Simulation summary

| crystal | space group | theory | result |
|---|---|---|---|
| V₃Ru₄Ga | No. 47 | DFT (r2SCAN) | saturation magnetization 0.15 T; DOS spin polarization at E_F 68 % |
| KSr₂TiCl₈ | No. 10 | r2SCAN+U+rVV10 | saturation magnetization 0.033 T |
| RbCuScCl₆ | No. 5 | r2SCAN+rVV10 | saturation magnetization 0.046 T |
| Cs2Ag2US4 | C2/m | r2SCAN+rVV10 | saturation magnetization 0.097 T |